r2SCAN+rVV10 predicts that TaSiAs [P4/nmm, no. 129] has a conventional cell volume of 95.82 Å³ and a number of atoms in the cell of 6.

r2SCAN+rVV10 gives Y₂MnRu₃Si₄ [C222, no. 21] a volume of the unit cell of 327.3 Å³, a number of atoms in the cell of 20 and a volume per atom of 16.37 Å³.

PBEsol gives Rh₄NiPtAl₆ [C2/m, no. 12] a unit-cell volume of 316.0 Å³ and a number of formula units Z of 2.

rigid-ion Morse (force field) gives ZnZrO3 [I4/mcm] a unit-cell volume of 257.7 Å³ and a number of formula units Z of 4.